Computed values

Hf2MnO6Sr [Pmc2_1] | r²SCAN+U | magnetic moment per formula unit: 0.00 μB
Sr2CoPdO4 [Pc] | r²SCAN+U | magnetic moment per formula unit: 0.00 μB
CsNbMo2S6 [Pmm2] | r²SCAN+rVV10 | magnetic moment per formula unit: 0.00 μB
B2N2Ti3 [R-3m] | r²SCAN | magnetic moment per formula unit: 0.00 μB
TbB12 [Fm-3m] | r²SCAN (remark: other calculations of this phase find no net moment) | magnetic moment per formula unit: 5.91 μB
BBiNb [Cmcm] | r²SCAN | magnetic moment per formula unit: 0.00 μB
Ga3Sb3Ti10 [Fmm2] | r²SCAN | magnetic moment per formula unit: 0.00 μB
MgNa2O12Si5 [C2] | r²SCAN | magnetic moment per formula unit: 0.00 μB
Fe3SnU2 [P6_3/mmc] | PBEsol+SOC (remark: doubtful; another spin order may be lower) | magnetic moment per formula unit: 2.16 μB
AsCeCo [F-43m] | PBE | magnetic moment per formula unit: 0.00 μB
Cu2FeGeSe4 [Pmn2_1] | r²SCAN (remark: not the ground state) | magnetic moment per formula unit: 4.00 μB
Nb2O15Sr4Ti3 [R-3m] | r²SCAN | magnetic moment per formula unit: 0.00 μB